formula & symmetry & functional & unit cell volume [Å³] & number of formula units Z \\
\hline
monoclinic Rb2GeS3 & C2/m, no. 12 & r²SCAN+rVV10 & 719.0 & 4 \\